DFT results

Cs6SnCl8 (R-3) by r²SCAN+rVV10 -> electric field gradient (EFG) Vzz at cesium nuclei 3.48 ×10²¹ V/m², asymmetry parameter η of the Cs EFG tensor 0.48, magnitude of the Cs quadrupole coupling constant 0.289 MHz, highest ν_NQR(Cs) 0.060 MHz, electric field gradient (EFG) Vzz at tin nuclei 1.01 ×10²¹ V/m², asymmetry parameter η of the Sn EFG tensor 0.00
beta-Nb3Br8 by r²SCAN+rVV10 -> electric field gradient (EFG) Vzz at niobium nuclei 2.79 ×10²¹ V/m², asymmetry parameter η of the Nb EFG tensor 0.95, magnitude of the Nb quadrupole coupling constant 21.6 MHz, highest ν_NQR(Nb) 3.32 MHz